Within r2SCAN, Pt<sub>2</sub>NiCo (P4/mmm, No. 123) is found to have a unit cell volume of 52.88 Å³, a number of formula units Z of 1 and a volume per atom of 13.22 Å³.
PtFe<sub>4</sub> (I4/mmm, No. 139) was studied in PET-OMat-S (machine-learned potential), where its conventional cell volume equals 126.6 Å³ and its number of formula units Z equals 2.
Within HSE06, RbCO<sub>2</sub>N<sub>4</sub> (C2/c, No. 15) is found to have a conventional cell volume of 969.6 Å³ and a number of atoms in the cell of 64.
MnP2O7 (P-1) was studied in r2SCAN+U, where its conventional cell volume equals 236.4 Å³ and its number of formula units Z equals 2.